Calculated properties

GaSbO4 (gallium antimonate) (Cmmm), temperature: 300 | r²SCAN | largest principal value of the r2SCAN BTE lattice thermal conductivity tensor at room temperature 44.50 W/mK | Tr(κL)/3 of the isotopically pure material at room temperature (BTE, r2SCAN functional) 33.40 W/mK | four-phonon (4ph) share of scattering among the phonons responsible for heat transport at room temperature from the Peierls–Boltzmann equation in r2SCAN 4.5 % | phonon mean free path at 50% cumulative lattice thermal conductivity at room temperature (BTE, r2SCAN) 59.4 nm | BTE-calculated LTC along the a axis at room temperature using r2SCAN 18.77 W/mK | b-axis lattice thermal conductivity at room temperature from the Boltzmann transport equation with r2SCAN 35.66 W/mK